With r2SCAN+SOC, we obtain for electron carriers in Li8SnO6 in R-3, #148 a Seebeck coefficient at 300 K (doping 1e+18 per cm³) of -433 μV/K, a Seebeck coefficient at 300 K (doping 1e+19 per cm³) of -240 μV/K, a Seebeck coefficient at 300 K (doping 1e+20 per cm³) of -84 μV/K and a Seebeck coefficient at 300 K (doping 1e+21 per cm³) of -20 μV/K.

With HSE06+SOC, we obtain for electron carriers in WTe2 in P-6m2, #187 a Seebeck coefficient at 300 K (doping 1e+18 per cm³) of -537 μV/K, a Seebeck coefficient at 300 K (doping 1e+19 per cm³) of -343 μV/K, a Seebeck coefficient at 300 K (doping 1e+20 per cm³) of -176 μV/K and a Seebeck coefficient at 300 K (doping 1e+21 per cm³) of -62 μV/K.

Calculations on electron carriers in NbSbO4 in Pnna, #52 with r2SCAN+SOC yield a Seebeck coefficient at 300 K (doping 1e+18 per cm³) of -631 μV/K, a Seebeck coefficient at 300 K (doping 1e+19 per cm³) of -433 μV/K, a Seebeck coefficient at 300 K (doping 1e+20 per cm³) of -239 μV/K and a Seebeck coefficient at 300 K (doping 1e+21 per cm³) of -73 μV/K.

Calculations on electron carriers in Sr2Bi in I4/mmm, #139 with r2SCAN+SOC (remark: The undoped crystal's own electrons and holes change the coefficient by 10 μV/K or more up to 10²⁰ per cm³ at 300 K, up to 10²¹ at 600 K and up to 10²¹ at 900 K, and the second set's often at heavier doping and lower temperature too. Those values, of which some even have their sign reversed, hang on the overlap, and on giving electrons and holes the same relaxation time. r2SCAN can close a real gap. HSE06 gives these bands no gap) yield a Seebeck coefficient at 300 K (doping 1e+18 per cm³) of 9 μV/K and a Seebeck coefficient at 300 K (doping 1e+21 per cm³) of -19 μV/K.

Calculations on p-type carriers in Cu2CdO4 in I41/amd, #141 with r2SCAN+SOC (remark: The undoped crystal's own electrons and holes change the coefficient by 10 μV/K or more up to 10¹⁹ per cm³ at 600 K and up to 10²⁰ at 900 K, and the second set's often at heavier doping and lower temperature too. Those values, of which some even have their sign reversed, hang on the gap, and on giving electrons and holes the same relaxation time. r2SCAN usually makes a gap too narrow. HSE06 gives these bands a gap of 2.40 eV) yield a Seebeck coefficient at 300 K (doping 1e+18 per cm³) of 774 μV/K, a Seebeck coefficient at 300 K (doping 1e+19 per cm³) of 576 μV/K, a Seebeck coefficient at 300 K (doping 1e+20 per cm³) of 381 μV/K and a Seebeck coefficient at 300 K (doping 1e+21 per cm³) of 202 μV/K.

Calculations on electrons in alpha-TeO2 in P41212 with HSE06+SOC yield a Seebeck coefficient at 300 K (doping 1e+18 per cm³) of -650 μV/K, a Seebeck coefficient at 300 K (doping 1e+19 per cm³) of -452 μV/K, a Seebeck coefficient at 300 K (doping 1e+20 per cm³) of -257 μV/K and a Seebeck coefficient at 300 K (doping 1e+21 per cm³) of -92 μV/K.

With r2SCAN+SOC, we obtain for electron carriers in Cu2HgSiS4 in Pmn21, #31 (remark: The undoped crystal's own electrons and holes change the coefficient by 10 μV/K or more up to 10¹⁸ per cm³ at 900 K, and the second set's often at heavier doping and lower temperature too. Those values hang on the gap, and on giving electrons and holes the same relaxation time. r2SCAN usually makes a gap too narrow. HSE06 gives these bands a gap of 1.64 eV) a Seebeck coefficient at 300 K (doping 1e+18 per cm³) of -299 μV/K, a Seebeck coefficient at 300 K (doping 1e+19 per cm³) of -128 μV/K and a Seebeck coefficient at 300 K (doping 1e+20 per cm³) of -40 μV/K.

With HSE06+SOC, we obtain for electron carriers in SrCaZr2O6 in Cmmm, #65 a Seebeck coefficient at 300 K (doping 1e+18 per cm³) of -486 μV/K, a Seebeck coefficient at 300 K (doping 1e+19 per cm³) of -294 μV/K, a Seebeck coefficient at 300 K (doping 1e+20 per cm³) of -131 μV/K and a Seebeck coefficient at 300 K (doping 1e+21 per cm³) of -35 μV/K.

Calculations on p-type carriers in Sb2Se2S in R3m, #160 with r2SCAN+SOC (remark: The undoped crystal's own electrons and holes change the coefficient by 10 μV/K or more up to 10¹⁸ per cm³ at 600 K and up to 10¹⁹ at 900 K, and the second set's often at heavier doping and lower temperature too. Those values hang on the gap, and on giving electrons and holes the same relaxation time. r2SCAN usually makes a gap too narrow. HSE06 gives these bands a gap of 0.55 eV) yield a Seebeck coefficient at 300 K (doping 1e+18 per cm³) of 504 μV/K, a Seebeck coefficient at 300 K (doping 1e+19 per cm³) of 319 μV/K, a Seebeck coefficient at 300 K (doping 1e+20 per cm³) of 178 μV/K and a Seebeck coefficient at 300 K (doping 1e+21 per cm³) of 56 μV/K.

With r2SCAN+SOC, we obtain for electron carriers in CaBeB2O5 in P21/c, #14 a Seebeck coefficient at 300 K (doping 1e+18 per cm³) of -477 μV/K, a Seebeck coefficient at 300 K (doping 1e+19 per cm³) of -282 μV/K, a Seebeck coefficient at 300 K (doping 1e+20 per cm³) of -116 μV/K and a Seebeck coefficient at 300 K (doping 1e+21 per cm³) of -43 μV/K.

Calculations on electron carriers in nordenskiöldine (CaSn(BO3)2) with r2SCAN+SOC yield a Seebeck coefficient at 300 K (doping 1e+18 per cm³) of -453 μV/K, a Seebeck coefficient at 300 K (doping 1e+19 per cm³) of -260 μV/K, a Seebeck coefficient at 300 K (doping 1e+20 per cm³) of -98 μV/K and a Seebeck coefficient at 300 K (doping 1e+21 per cm³) of -31 μV/K.

Calculations on p-type carriers in AgCuIn2S4 in I-42m, #121 with HSE06+SOC yield a Seebeck coefficient at 300 K (doping 1e+18 per cm³) of 552 μV/K, a Seebeck coefficient at 300 K (doping 1e+19 per cm³) of 357 μV/K, a Seebeck coefficient at 300 K (doping 1e+20 per cm³) of 178 μV/K and a Seebeck coefficient at 300 K (doping 1e+21 per cm³) of 69 μV/K.

Calculations on electron carriers in La2Hf2O7 pyrochlore with r2SCAN+SOC yield a Seebeck coefficient at 300 K (doping 1e+18 per cm³) of -791 μV/K, a Seebeck coefficient at 300 K (doping 1e+19 per cm³) of -593 μV/K, a Seebeck coefficient at 300 K (doping 1e+20 per cm³) of -395 μV/K and a Seebeck coefficient at 300 K (doping 1e+21 per cm³) of -198 μV/K.

Calculations on electrons in Sc2Rh5AlB2 in P4/mbm with r2SCAN+SOC (remark: The undoped crystal's own electrons and holes change the coefficient by 10 μV/K or more up to 10²¹ per cm³ at 300 K, up to 10²¹ at 600 K and up to 10²¹ at 900 K, and the second set's often at heavier doping and lower temperature too. Those values, of which some even have their sign reversed, hang on the overlap, and on giving electrons and holes the same relaxation time. r2SCAN can close a real gap. HSE06 gives these bands no gap) yield a Seebeck coefficient at 300 K (doping 1e+18 per cm³) of 26 μV/K, a Seebeck coefficient at 300 K (doping 1e+19 per cm³) of 26 μV/K, a Seebeck coefficient at 300 K (doping 1e+20 per cm³) of 26 μV/K and a Seebeck coefficient at 300 K (doping 1e+21 per cm³) of 25 μV/K.

Calculations on electrons in Sr3CrN3 in P63/m with HSE06+SOC yield a Seebeck coefficient at 300 K (doping 1e+18 per cm³) of -6 μV/K, a Seebeck coefficient at 300 K (doping 1e+19 per cm³) of -6 μV/K, a Seebeck coefficient at 300 K (doping 1e+20 per cm³) of -5 μV/K and a Seebeck coefficient at 300 K (doping 1e+21 per cm³) of 12 μV/K.

With r2SCAN+SOC, we obtain for p-type carriers in La3Y13O24 in C2, #5 a Seebeck coefficient at 300 K (doping 1e+18 per cm³) of 674 μV/K, a Seebeck coefficient at 300 K (doping 1e+19 per cm³) of 476 μV/K, a Seebeck coefficient at 300 K (doping 1e+20 per cm³) of 278 μV/K and a Seebeck coefficient at 300 K (doping 1e+21 per cm³) of 79 μV/K.